Simulation summary

Ni3Pt4Pd in I4/mmm, +1% (110) biaxial strain by DFT (PBEsol) -> total magnetic moment per atom 0.46 μB/atom
MnCa6P5 in P63/mcm by r²SCAN+rVV10 -> total magnetic moment per atom 0.33 μB/atom
Y2Ir2Sn in C2/c by r²SCAN+rVV10 -> total magnetic moment per atom 0.00 μB/atom
tungsten trioxide in Fd-3m by r2SCAN meta-GGA -> total magnetic moment per atom 0.00 μB/atom
PtIr2Fe3 in P4/mmm by r2SCAN meta-GGA -> total magnetic moment per atom 0.00 μB/atom
Th3La2BSb3 in P63/mcm by r2SCAN meta-GGA -> total magnetic moment per atom 0.00 μB/atom
chromium(II) fluoride in P21/c by revTPSS -> total magnetic moment per atom 1.33 μB/atom
ZnMnHg4Mg2Te8 in I-42m by DFT-LDA -> total magnetic moment per atom 0.31 μB/atom
HgP2 in P63/mmc by r²SCAN+rVV10 -> total magnetic moment per atom 0.00 μB/atom
magnesium thioaluminate in Pna21 by r²SCANh -> total magnetic moment per atom 0.00 μB/atom
ZnSi2B12 in Pnma by r2SCAN meta-GGA -> total magnetic moment per atom 0.00 μB/atom
UCa2K3S6 in C2/m by r²SCAN+rVV10 -> total magnetic moment per atom 0.08 μB/atom
NbCrVC3 in C2 by HSE12s -> total magnetic moment per atom 0.38 μB/atom
HgNpVI6 in P312 by r²SCAN+U+rVV10 -> total magnetic moment per atom 0.67 μB/atom
zinc-blende manganese telluride by DFT-LDA (remark: not the ground state) -> total magnetic moment per atom 2.16 μB/atom
FeGeTe3 in Cmc21 by r²SCAN+rVV10 -> total magnetic moment per atom 0.00 μB/atom
Al2La5Ge in I4/mcm by r2SCAN meta-GGA -> total magnetic moment per atom 0.03 μB/atom
Ag2TaNbO6 in R3 by HSE06 hybrid DFT -> total magnetic moment per atom 0.00 μB/atom
MgSi16O32 in P2/m by r2SCAN meta-GGA -> total magnetic moment per atom 0.00 μB/atom
Au6NdSi2 in P4/mmm by r2SCAN meta-GGA (remark: 4f moments left out) -> total magnetic moment per atom 0.00 μB/atom
Sn2Ni2CaO7 in I4/mmm by r2SCAN meta-GGA (remark: not the ground state) -> total magnetic moment per atom 0.33 μB/atom
Ti3Sb in I4/mcm by r2SCAN meta-GGA (remark: the magnetic order is undecided) -> total magnetic moment per atom 0.00 μB/atom
CsCu2SnCl8 in P-1 by r²SCAN+rVV10 -> total magnetic moment per atom 0.00 μB/atom
chromium(II) sulfide in P63/mmc by HSEsol (remark: not the ground state) -> total magnetic moment per atom 2.00 μB/atom